Calculated properties

MACE-MPA-0 (machine-learned potential) gives Na4PtO4 [I4/m] a cell volume V of 249.4 Å³ and a number of atoms in the cell of 18.

HSE06 gives xenotime-type GdAsO$_{4}$ a unit-cell volume (Z = 4) of 326.4 Å³.